Computed values

At the r²SCAN level, Cd₂Ge₂As₃N in C2 shows a unit cell volume (Z = 2) of 345.6 Å³.